formula, symmetry, method, result
BaSc2Te4, No. 62, r2SCAN+rVV10, cell volume V (28 atoms) 892.1 Å³; volume per atom 31.86 Å³
ScTaB4, No. 47, r²SCAN, volume of the unit cell (Z = 1) 56.22 Å³
InGa2P2Sb, No. 44, GGA-PBEsol, unit cell volume 291.1 Å³; number of formula units Z 2
TiNiSi4, No. 38, MACE-MPA-0 (machine-learned potential), cell volume 156.6 Å³; number of atoms in the cell 12